Cu4SiP8 (I41/a), Cu vacancy (V_Cu), at the chemical potential limit most favorable to the defect / r2SCAN with HSE06 band edges (remark: further charges may be stable) / formation energy with the Fermi level at midgap: 0.54 eV
Bi2Se2S (Pnma), S-on-Bi antisite defect (S_Bi), 4c position, (x, y, z) = (0.01, 0.25, 0.17), growth chemical potentials minimizing the defect's E_form / r2SCAN+rVV10 with HSE06 band edges / formation energy with the Fermi level at midgap: 0.79 eV
RbBaScSi3O9 (P21/c), F substituting for O (F_O), at (0.1, 0.71, 0.0), Wyckoff 4e, for the growth condition that minimizes the defect's E_f / r2SCAN with HSE06 band edges / formation energy with the Fermi level at midgap: -0.09 eV
YZnPO (R-3m), Al substituting for Zn (Al_Zn), at the chemical potential limit most favorable to the defect / r2SCAN with HSE06 band edges / formation energy with the Fermi level at midgap: 1.51 eV
AgGaSiS4 (I-4), Ag on Ga's site, in the growth that favours it most / r2SCAN with HSE06 band edges / formation energy with the Fermi level at midgap: 0.70 eV
stannite CuZn2InS4 (I-42m), Al on Zn's site, in the growth that favours it most / r2SCAN with HSE06 band edges / formation energy with the Fermi level at midgap: 0.15 eV
Sr2MgWO6 (I4/m), Mg-on-Sr antisite defect (Mg_Sr), at the chemical potential limit most favorable to the defect / r2SCAN with HSE06 band edges (remark: further charges may be stable) / formation energy with the Fermi level at midgap: 1.68 eV